{"compound": "tetragonal Ca4V3RuO12", "space_group": "I4/mmm", "method": "PBE+U", "remark": "another spin order may be lower", "magnetic moment per formula unit [μB]": 1.0}
{"compound": "FeSi-type manganese monosilicide", "method": "DFT-PBE", "magnetic moment per formula unit [μB]": 0.98}
{"compound": "tetragonal Tl3VO5", "space_group": "P4/nmm", "method": "r2SCAN+U", "magnetic moment per formula unit [μB]": 0.00}
{"compound": "monoclinic AgMg2InS4", "space_group": "Cm", "method": "DFT (r2SCAN)", "magnetic moment per formula unit [μB]": 0.00}
{"compound": "tetragonal La5Ni2As", "space_group": "I4/mcm", "method": "DFT (r2SCAN)", "magnetic moment per formula unit [μB]": 0.00}
{"compound": "tetragonal ScCoPdSn", "space_group": "P4/nmm", "method": "DFT (r2SCAN)", "remark": "the magnetic order is undecided", "magnetic moment per formula unit [μB]": 1.34}
{"compound": "cubic Na2CdPb", "space_group": "Fm-3m", "method": "DFT (r2SCAN)", "magnetic moment per formula unit [μB]": 0.00}
{"compound": "tetragonal W3GeSi5", "space_group": "I4mm", "method": "DFT (r2SCAN)", "magnetic moment per formula unit [μB]": 0.00}
{"compound": "Bi4Au2O9", "space_group": "P-421c", "method": "DFT (r2SCAN)", "magnetic moment per formula unit [μB]": 0.00}
{"compound": "monoclinic InMnF3", "space_group": "C2/m", "method": "r2SCAN+rVV10", "remark": "not the ground state", "magnetic moment per formula unit [μB]": 5.0}
{"compound": "monoclinic Ni3Ag2PtCu9", "space_group": "Cm", "method": "vdW-DF-C09", "remark": "doubtful: the smearing may have much effect on the result", "magnetic moment per formula unit [μB]": 0.00}
{"compound": "orthorhombic Ru2NbVO8", "space_group": "Immm", "method": "DFT (LDA)", "remark": "another spin order may be lower", "magnetic moment per formula unit [μB]": 0.87}
{"compound": "orthorhombic GeO2 (germania)", "space_group": "Pnnm", "method": "r2SCAN+rVV10", "magnetic moment per formula unit [μB]": 0.00}
{"compound": "VO", "space_group": "Pmmn", "method": "r2SCANh", "magnetic moment per formula unit [μB]": 0.00}
{"compound": "tetragonal Cs2NaTa(O2)4", "space_group": "I-42m", "method": "DFT (r2SCAN)", "magnetic moment per formula unit [μB]": 0.00}
{"compound": "tetragonal BaAl5Si2", "space_group": "P4/mmm", "method": "DFT-PBEsol", "magnetic moment per formula unit [μB]": 0.00}
{"compound": "Na2ZrS3", "space_group": "C2/m", "method": "DFT (r2SCAN)", "magnetic moment per formula unit [μB]": 0.00}
{"compound": "WV2IrO8", "space_group": "Imm2", "method": "DFT (r2SCAN)", "remark": "another spin order may be lower", "magnetic moment per formula unit [μB]": 3.0}
{"compound": "rhombohedral Na2NbBr6", "space_group": "R-3", "method": "r2SCAN+rVV10", "magnetic moment per formula unit [μB]": 1.00}
{"compound": "orthorhombic Ti2NbIr", "space_group": "Ama2", "method": "DFT (r2SCAN)", "magnetic moment per formula unit [μB]": 0.00}
{"compound": "zinc-blende boron phosphide", "space_group": "F-43m", "method": "DFT (r2SCAN)", "magnetic moment per formula unit [μB]": 0.00}
{"compound": "orthorhombic TiVO4", "space_group": "Cmmm", "method": "BLYP", "magnetic moment per formula unit [μB]": 1.00}
{"compound": "Ac2MnSbS6", "space_group": "P21/c", "method": "DFT (r2SCAN)", "magnetic moment per formula unit [μB]": 4.04}
{"compound": "Zr2FeNi9", "space_group": "P4/mmm", "method": "DFT (LDA)", "remark": "another spin order may be lower", "magnetic moment per formula unit [μB]": 4.76}
{"compound": "Fe3Sn", "space_group": "Pm-3n", "method": "v2-sregTM", "remark": "another spin order may be lower", "magnetic moment per formula unit [μB]": 7.76}
{"compound": "Ni2GeO4", "space_group": "Fd-3m", "method": "PBEsol+U", "remark": "other calculations of this phase find no net moment", "magnetic moment per formula unit [μB]": 4.00}
{"compound": "hexagonal La5Si3O13", "space_group": "P6_3/m", "method": "DFT (r2SCAN)", "magnetic moment per formula unit [μB]": 0.00}
{"compound": "BaHgI", "space_group": "R-3m", "method": "vdW-DF-cx", "magnetic moment per formula unit [μB]": 0.00}
{"compound": "hexagonal MoP2 (molybdenum diphosphide)", "space_group": "P6_3/mmc", "method": "DFT (r2SCAN)", "magnetic moment per formula unit [μB]": 0.00}
{"compound": "trigonal Cd4Ti5N4", "space_group": "P-3m1", "method": "DFT (r2SCAN)", "magnetic moment per formula unit [μB]": 0.00}
{"compound": "triclinic Ho4Zr3O12", "space_group": "P-1", "method": "DFT (r2SCAN)", "remark": "4f moments left out", "magnetic moment per formula unit [μB]": 0.00}
{"compound": "tetragonal BaMgCoIn4", "space_group": "P4/mmm", "method": "DFT (r2SCAN)", "magnetic moment per formula unit [μB]": 0.00}